Compound, Space group, Method, E_f [eV atom⁻¹]
Cs2MgSiTe4, "I-42m, #121", r²SCAN, -0.90
Ce2OS2, "Pnma, #62", r²SCAN, -2.91
Fe4CoGa, "Cm, #8", MACE-MPA-0 (machine-learned potential), -0.08
SrPbSb2O4Cl2, "Amm2, #38", MACE-MPA-0+D3(BJ) (machine-learned potential), -1.95
Ho2(C2O4)(HPO3)2·4H2O, "P-1, #2", r²SCAN, -1.81
ScInN2, P4/nmm, SevenNet-0 (machine-learned potential), -0.83
Mg3InN3, "P21/c, #14", r²SCAN, -0.64
Sr2MnPdO6, "R-3, #148", r2SCAN+U, -2.07